Sb2Te2Se(0001)/SiO2(001) [P41212] junction by r²SCAN+rVV10 -> work of separation 0.70 J/m², shortest distance across 2.36 Å, interface dipole -2.72 eV
BaSe(100)/AlTaO4(010) junction by r²SCAN+rVV10 -> work of separation 1.44 J/m², shortest distance across 2.57 Å, interface dipole -1.08 eV